First-principles data

When AgCoF6 (P-1) is calculated with r²SCAN+U, the net magnetization is 0.00 μB/atom. When MnFe2NiN (P4/mmm) is calculated with r²SCAN+SOC, the orbital moment μL of Ni for spins parallel to the c axis is 0.067 μ_B and the orbital moment μL of N for spins parallel to the c axis is 0.002 μ_B. We ran r2SCAN on V6MnFe (Pm-3) and found that its net magnetization is 0.21 μB/atom. We ran r2SCAN on Sc6PdCu2 (Immm) and found that its scandium 3d density of states at the Fermi energy per eV per scandium atom is 0.90, its palladium 4d density of states at the Fermi energy per eV per palladium atom is 0.12 and its copper 3d density of states at the Fermi energy per eV per copper atom is 0.087. When Fm-3m Au(110)/P-4m2 AlInP2(100) [zincblende (110)] is calculated with r²SCAN+rVV10 (remark: this method failed a lab check: work of separation), the work of separation is 1.58 J m⁻². We ran r2SCAN on Co4NiRhIr2 (P4/mmm) and found that its magnitude of the Co spin magnetic moment with spin-orbit coupling is 2.20 μ_B, its magnitude of the Ni spin magnetic moment with spin-orbit coupling is 0.86 μ_B, its magnitude of the Rh spin magnetic moment with spin-orbit coupling is 0.84 μ_B, its magnitude of the Ir spin magnetic moment with spin-orbit coupling is 0.85 μ_B and its total spin moment M_spin with spin–orbit coupling (SOC) is 11.72 μB per formula unit. When Ni2PtAl3 (P4/mmm) is calculated with r2SCAN, the elastic shear modulus is 59 GPa and the Young modulus is 160 GPa. When LaCoPN (P4/nmm) is calculated with r2SCAN, the plasma frequency is 3.55 eV, the Fermi-surface rms average of vF is 4.32 ×10⁵ m/s, the resistivity–mean free path product (ρλ) is 17.3 ×10⁻¹⁶ Ω m², the smallest principal plasma frequency is 2.94 eV, the largest principal value of ωp is 3.82 eV and the ρλ along the most favorable axis is 14.9 ×10⁻¹⁶ Ω m². When interstitial O in CaAg2O4 (I41/a) is calculated with DD-RSH-CAM, the E(0/+1) - E_VBM is 1.16 eV and the E_CBM - E(0/+1) is 1.81 eV. We ran r2SCAN on Ga7AlP8 (F-43m) (at 600 K) and found that its median free path of the heat carriers is 270 nm, its median vg (heat carriers) is 3.2 km s⁻¹ and its median lifetime of the phonons responsible for heat conduction is 83 ps. When MgCoPdO4 (Imma) is calculated with HSE06, the ε∞ is 5.32, the RI is 2.31, the double refraction is 0.469, the reflectivity below the band gap is 0.156 and the electronic contribution to the polarizability is 10.9 Å³ per formula unit. We ran r²SCAN+rVV10 on Bi2Se2S (Immm) and found that its effective mass of electrons along the crystallographic b axis is 0.039 m₀, its effective mass of electrons along the crystallographic a axis is 0.45 m₀ and its me*[001] is 1.6 m₀. When Ag4ZnAl7 (P-3m1) is calculated with r2SCAN, the formation energy is -0.01 eV atom⁻¹. When Ca3AgIn2 (P4/mmm) is calculated with PBEsol, the B0 is 40 GPa. When crednerite (CuMnO2) is calculated with r²SCAN+U with independent particles and r²SCAN+U's gap, the spread in the absorption edge across light polarizations is 0.16 eV, the ion-clamped dielectric constant within the independent-particle approximation (IPA) is 6.84 and the absorption coefficient at 589 nm is 12.54 per μm. When tetragonal zircon bismuth vanadate is calculated with r2SCAN, the ε∞ is 5.34, the lattice contribution to the permittivity ε_latt is 45.5, the RI is 2.31, the double refraction is 0.321, the reflectivity below the band gap is 0.157 and the electronic contribution to the polarizability is 12.1 Å³ per formula unit. In experiments on BiVO4 (phase not stated), the refractive index is 2.45 (single crystal, at 670 nm, mean refractive index).